Computed values

Q: What does r²SCAN+rVV10 give for Ce3 Cs2 S6 in C2/m?
A: The spin polarization P of the electric current is 100 %.

Q: What does DFT-r2SCAN give for Mn1 Pa1 S6 Sr2 in P2_1/c?
A: The spin polarization P of the electric current is 100 %.

Task: estimate the r²SCAN+U result for Tl2MgCr3F12 in R-3m.
Answer: spin polarization P of the electric current 100 %

Task: estimate the r²SCAN+rVV10 result for Rb3Ce3MgSe8 in R-3m.
Answer: spin polarization P of the electric current 100 %

Task: estimate the r²SCAN+rVV10 result for Ce3 Li1 Rb4 Se8 in R-3m.
Answer: spin polarization P of the electric current 100 %

Task: estimate the DFT-r2SCAN result for Na4ScNp3N8 in C2/m.
Answer: spin polarization P of the electric current 100 %